First-principles data

Crystal & Symmetry & System & Functional & Lattice strain Δd/d$_0$ of the (0001) planes [%] \\
\hline
CdGeTeO$_6$ & P-31m, no. 162 & -1% biaxial strain in the (0001) plane & r2SCAN+D3(BJ) & 0.893 \\